{"compound": "SrNi2F6", "space_group": "P-31m", "method": "r²SCAN+U shifted to the HSE06 gap", "long-wavelength refractive index": 1.48, "high-frequency dielectric constant": 2.19, "real part of the complex refractive index at 589 nm": 1.49, "birefringence in the long-wavelength limit": 0.008, "birefringence at 589 nm": 0.008, "Abbe number (ν_d)": 81}
{"compound": "CdInVCl6", "space_group": "C2", "method": "r²SCAN+U+rVV10", "calculated minimum direct band gap [eV]": 0.70}
{"compound": "Ti2RhCu2Ge2Si2", "space_group": "P4/mmm", "method": "DFT-r2SCAN", "theoretical density [g/cm³]": 6.79, "energy relative to competing phases [meV atom⁻¹]": 310, "energy of cohesion [eV/atom]": 4.64, "DOS(E_F) [per eV per atom]": 0.48}
{"compound": "Pb4CdS4Se", "space_group": "R3m", "method": "DFT-HSE06", "lowest zone-centre optic mode frequency (negative when imaginary) [cm-1]": 31.11}
{"compound": "Nb3NiB7", "space_group": "Cmcm", "method": "DFT-r2SCAN", "unscreened Drude plasma energy [eV]": 3.89, "lowest unscreened intraband plasma energy over electric-field directions [eV]": 3.66, "lowest plasmon frequency [eV]": 23.36, "localized surface plasmon resonance quality factor −ε_1/ε_2 at 633 nm": 0.12, "opaque-surface solar absorptance α_sol [%]": 39, "daylight transmission at 10 nm thickness [%]": 19}
{"compound": "Sc3WB7", "space_group": "Cmcm", "method": "DFT-r2SCAN", "real part of the relative permittivity at 633 nm": 6.4, "imaginary part of the relative permittivity at 633 nm": 16}
{"compound": "Sc5NiGa4", "space_group": "P4/mmm", "method": "DFT-r2SCAN", "ratio of absorption cross-section to particle volume for a small sphere suspended in water at wavelengths of 400 to 700 nm [μm²/μm³]": 14, "ratio of absorption cross-section to particle volume for a small sphere suspended in water at wavelengths of 700 to 1350 nm [μm²/μm³]": 4.3}
{"compound": "Sr3MgO", "space_group": "Pm-3m", "method": "DFT-r2SCAN", "formation enthalpy [eV/atom]": -1.15}
{"compound": "Ni(BF4)F", "space_group": "C2/c", "method": "r²SCAN+U", "3d-projected electron count per Ni site in the occupied bands": 8.1, "VBM-referenced center of mass of the occupied Ni 3d partial DOS [eV]": -2.05, "2p-projected electron count per B site in the occupied bands": 0.8, "VBM-referenced center of mass of the occupied B 2p partial DOS [eV]": -6.73, "2p-projected electron count per F site in the occupied bands": 5.6, "VBM-referenced center of mass of the occupied F 2p partial DOS [eV]": -4.01}
{"compound": "a-Al0.76Si0.24Ox", "method": "r²SCAN+rVV10", "remark": "a learned potential made the glass", "density (d) [g/cm³]": 3.000, "elastic modulus [GPa]": 140.711, "average coordination number of the cations": 4.527, "average nearest-neighbor bond length [Å]": 1.780, "per-atom formation energy [eV/atom]": -3.141}
{"compound": "GdOF", "space_group": "R-3m", "method": "DFT-PBEsol", "net magnetization [μB per atom]": 2.33}
{"compound": "YNiGa2", "space_group": "R-3m", "method": "DFT-HSE06", "lowest zone-centre optic mode frequency (negative when imaginary) [cm-1]": 108.7}
{"compound": "Zr4AuZn5", "space_group": "C2/m", "method": "DFT-r2SCAN", "remark": "metallic, and in good metals electrons carry most of the heat", "Pugh's ratio B/G": 2.24, "longitudinal wave speed c_L [km/s]": 4.76, "sound velocity v_T (shear mode) [km/s]": 2.52, "mean sound velocity v_m [km/s]": 2.82, "Debye temperature T_D [K]": 321, "minimum phonon thermal conductivity [W m⁻¹ K⁻¹]": 0.80}
{"compound": "C30H10O2N10S12", "space_group": "P-1", "method": "HSE06+D3", "atomic volume [Å³ per atom]": 12.9}
{"compound": "ScPdPtGa", "space_group": "F-43m", "system": "(111) surface, ending in half a plane of Pd over Sc and, on the other side, ending in half a plane of Pd over Ga", "method": "DFT-r2SCAN", "mean surface energy γ [J/m²]": 1.40, "mean direction-averaged surface stress (tensile positive) [N/m]": 1.8}
{"compound": "Na2CoPdO4", "space_group": "P2/m", "method": "r²SCAN+U", "minimum cobalt–oxygen bond distance d_min [Å]": 1.96, "minimum palladium–oxygen bond distance d_min [Å]": 2.04, "minimum sodium–oxygen bond distance d_min [Å]": 2.28}
{"compound": "Na2CeMgTe4", "space_group": "P2/m", "method": "r²SCAN+rVV10", "electron effective mass m_e* along the b direction [m_0]": 16}
{"compound": "CuNiO2", "space_group": "C2/m", "system": "spins 120° spiral", "method": "DFT-PBEsol", "mean nearest-neighbour (NN) spacing [Å]": 1.974}
{"compound": "Ba4SnSb", "space_group": "I41/amd", "method": "DFT-r2SCAN", "5p-projected electron count per Ba site in the occupied bands": 6.0, "E_F-referenced center of mass of the occupied Ba 5p partial DOS [eV]": -14.72, "5s-projected electron count per Sn site in the occupied bands": 1.7, "E_F-referenced center of mass of the occupied Sn 5s partial DOS [eV]": -6.65, "5p-projected electron count per Sn site in the occupied bands": 4.4, "E_F-referenced center of mass of the occupied Sn 5p partial DOS [eV]": -1.24}
{"compound": "Na3Pu3SnS8", "space_group": "R-3m", "method": "DFT-r2SCAN", "DOS at the Fermi level (SOC included) [per eV per atom]": 0.36}
{"compound": "Au6ZnCu2", "space_group": "P-1", "method": "vdW-DF3-opt1", "D(E) averaged from about 0.4 eV below to about 0.4 eV above E_F [states/eV per atom]": 0.291}
{"compound": "Sr2Pd4AgGe3", "space_group": "P-4m2", "method": "DFT-r2SCAN", "4d-projected electron count per Pd site in the occupied bands": 9.4, "E_F-referenced center of mass of the occupied Pd 4d partial DOS [eV]": -3.31, "4d-projected electron count per Ag site in the occupied bands": 9.9, "E_F-referenced center of mass of the occupied Ag 4d partial DOS [eV]": -4.86, "4s-projected electron count per Ge site in the occupied bands": 1.6, "E_F-referenced center of mass of the occupied Ge 4s partial DOS [eV]": -8.74}
{"compound": "LiV2(PO4)(P2O7)", "space_group": "C2", "method": "r²SCAN+U", "E_hull [meV atom⁻¹]": 41, "theoretical density [g/cm³]": 3.19}
{"compound": "CoCrF6", "space_group": "P-1", "system": "at 600 K", "method": "r²SCAN+U", "grain-interior phonon thermal conductivity parallel to a at 100 nm grain size [W m⁻¹ K⁻¹]": 3.6, "b-axis κ_ph within one 100 nm crystallite [W m⁻¹ K⁻¹]": 3.8, "lattice contribution to the thermal conductivity along c within one grain of size 100 nm [W m⁻¹ K⁻¹]": 4.9}
{"compound": "Sc2CoZn3", "space_group": "R-3m", "method": "r²SCAN + SOC", "Sc orbital moment for magnetization along the c axis [Bohr magnetons]": -0.004, "Co orbital moment for magnetization along the c axis [Bohr magnetons]": 0.058, "Sc orbital moment for magnetization along the a axis [Bohr magnetons]": -0.002, "Co orbital moment for magnetization along the a axis [Bohr magnetons]": 0.070}
{"compound": "YTe2", "space_group": "P4/nmm", "method": "r²SCAN, intrinsic part, bands filled at 300 K", "r2SCAN spin Hall conductivity with spin polarization parallel to the spin current [ħ/e S/cm]": 72, "spin-Hall conductivity (SHC) at the r²SCAN level [ħ/e S/cm]": -32}
{"compound": "β-CdP2", "system": "sulfur incorporated on the phosphorus sublattice, site 8b at 0.02 0.02 0.63", "method": "r²SCAN with HSE06 band edges", "emission FWHM at 300 K for hole capture in charge state 0 [eV]": 0.47}
{"compound": "BaSrZn2O2Se2", "space_group": "P3m1", "system": "lanthanum incorporated on the strontium sublattice", "method": "DFT-HSE06", "(+/0) thermodynamic transition level above the valence band edge [eV]": 3.11, "(+/0) thermodynamic transition level below the conduction band edge [eV]": 0.03}
{"compound": "Ag3AlGa2O6", "space_group": "C2/m", "method": "DFT-PBEsol", "length of lattice vector a [Å]": 5.111, "b [Å]": 8.852, "lattice constant c [Å]": 6.379, "theoretical density [g/cm³]": 6.998, "mean nearest-neighbour (NN) spacing [Å]": 1.976, "cell angle beta (conventional cell) [°]": 105.5}
{"compound": "Sr2O(CN2)", "space_group": "R-3m", "method": "DFT-r2SCAN", "maximum phonon wavenumber [cm-1]": 2219, "highest long-wavelength LO phonon frequency ω_LO [cm-1]": 2219, "average phonon frequency ⟨ω⟩ [cm-1]": 419, "Debye temperature from the mean phonon frequency [K]": 804, "widest gap in the phonon density of states [cm-1]": 720, "zero-point vibrational energy [meV atom⁻¹]": 77.9}
{"compound": "Ca2Ni12P7", "space_group": "P-6", "method": "DFT-r2SCAN", "CIELAB lightness L*": 76, "a*": -1, "b*": 10, "C* (CIELAB color)": 10}
{"compound": "Sn2Si4C5Ge", "space_group": "P2", "system": "neutral carbon-on-germanium antisite defect, 48-atom cell", "method": "r²SCAN+D3(BJ)-ATM", "calculated largest spacing between adjacent energy levels near the Fermi level [eV]": 0.885, "calculated gap between the highest occupied and lowest unoccupied levels [eV]": 0.885}